compound, symmetry, theory, ΔEf [eV per atom]
Fe2CoIr, Fm-3m, r2SCAN, -0.19